Q: What does r2SCAN+U+rVV10 give for C6H10CoO6 (space group C2/c)?
A: The formation enthalpy is -0.6 eV/atom.

Q: What does r2SCAN+rVV10 give for a LaAlO3(11-20) (R-3c)/GeTe(110) (Fm-3m) stack?
A: The interfacial work of separation is 0.59 J m⁻², the shortest distance across the interface is 1.92 Å and the interface dipole potential step ΔV is -0.06 eV.

Task: estimate the r²SCAN result for AgCuPO4 (space group P21/c) (at 300 K).
Answer: wavenumber below which vibrational modes carry 50% of the heat current 41 1/cm and wavenumber below which vibrational modes carry 90% of the heat current 225 1/cm

Q: What does r2SCAN+rVV10 give for In8Te12S3 (space group C2/c)?
A: The m*_DOS (electrons) is 1.1 m_0, the effective density of states in the conduction band at 300 K is 2.9e+19 cm^-3, the energy of the next conduction band above the lowest one is 0.00 eV, the effective mass of a hole (m*_h) is 0.49 m_0, the hole DOS effective mass is 2.9 m_0 and the valence-band effective DOS at 300 K is 1.3e+20 cm^-3.

Task: estimate the r²SCAN result for the Cr-Mn-Co compound CrMn3Co4 (space group I4/mmm).
Answer: ε′(633 nm) -7.7 and absorptive part ε_2 of the complex permittivity for 633 nm light 27

Task: estimate the r²SCAN result for the yttrium silver silicide Y2Ag2Si3 (space group Cmcm).
Answer: ρλ figure of merit along the worst transport axis 59.6 ×10⁻¹⁶ Ω m²

Task: estimate the r2SCAN+rVV10 result for anorpiment (arsenic trisulfide) (at 300 K).
Answer: κ_L 1.4 W/m-K, κ_L (isotopically pure) 1.5 W/m-K, phonon thermal conductivity for a grain size of 100 nm 1.2 W/m-K, phononic thermal diffusivity 0.96 mm²/s, C_V per unit volume 1.51 MJ/(m³ K) and anharmonic phonon linewidth as a percentage of phonon frequency (weighted by heat capacity) 1.6
In experiments on As2S3 (amorphous), the thermal conductivity is 0.167 W/(m K) (313 K).

Q: What does GGA-PBEsol give for the gadolinium palladium silicide GdPd2Si2 (space group I4/mmm) (-4.5% uniaxial strain along [001])?
A: The magnetic moment is 1.4 μ_B/atom.

Q: What does LDA give for Si9C7 (space group P3m1) (on the lattice of Ge9C7) (remark: doubtful: a control may not isolate what it is meant to, or may not be quite as described)?
A: The density of electronic states g(E) within roughly 0.4 eV on either side of the Fermi level is 0.176 states/eV per atom.

Task: estimate the GGA-PBEsol result for the copper silver germanide Cu6Ag2Ge (space group Imm2).
Answer: formation enthalpy 0.1 eV/atom

Task: estimate the r2SCAN+rVV10 result for I4/mmm In(001) on P63mc AlN(11-20).
Answer: shortest distance across the interface 2.28 Å and interface dipole potential step ΔV 0.354 eV

Task: estimate the PBEsol+DMFT at 600 K with a fixed double counting, paramagnetic result for the chromium germanide CrGe2 (space group I4/mcm) (double counting: fixed, bands: pbesol, kelvin: 600).
Answer: band gap of the paramagnetic state from DMFT 0.0 eV, DMFT mass enhancement 1.51, DMFT Sommerfeld coefficient C_el/T per formula unit 5.8 mJ/(mol K²), largest long-lived local moment along one axis in paramagnetic DMFT 0.54 μB and maximum instantaneous local moment along a single axis (DMFT) 2.08 μB